Calculated properties

According to HSE06 hybrid DFT, orthorhombic LiLa2O3H (Immm) has a unit-cell volume (Z = 2) of 171.9 Å³.
According to rev-vdW-DF2, orthorhombic C2HgN2O2 (Cmce) has a unit-cell volume of 432.8 Å³, a number of formula units Z of 4 and a volume per atom of 15.46 Å³.
At the RPBE level, tetragonal Cu2MnSnTe4 (I-42m) shows a unit-cell volume (Z = 2) of 510.9 Å³.
According to DFT (PBEsol), monoclinic HfTi2NiSi4 (Pm) has a unit-cell volume (8 atoms) of 115.1 Å³.
At the EAM (force field) level, gamma-TiAl (P4/mmm) shows a unit-cell volume (2 atoms) of 34.78 Å³ and a volume per atom of 17.39 Å³.
At the r2SCAN+rVV10 level, AgSn (P21/m) shows a unit-cell volume (Z = 2) of 86.14 Å³.
At the r2SCAN meta-GGA level, tetragonal BaCdBi2 (I4/mmm) shows a unit-cell volume (16 atoms) of 549.8 Å³.
At the revTPSS level, RuIr7 (Fm-3m) shows a unit-cell volume (Z = 4) of 446.6 Å³.
According to r2SCAN meta-GGA, orthorhombic RuCo6Ni2 (Immm) (remark: doubtful: two programs disagree under PBEsol) has a unit-cell volume (Z = 2) of 200.6 Å³.
At the r2SCAN meta-GGA level, TaTi3Nb10Pd2 (Pmmm) shows a unit-cell volume of 275.8 Å³, a number of atoms in the cell of 16 and a volume per atom of 17.24 Å³.
At the DFT (PBE) level, tetragonal Co5Ir3P4 (P-42m) shows a unit-cell volume of 152.8 Å³ and a number of atoms in the cell of 12.
At the r2SCAN meta-GGA level, Sm2Y2BiSb (I4mm) shows a unit-cell volume (Z = 2) of 360.1 Å³.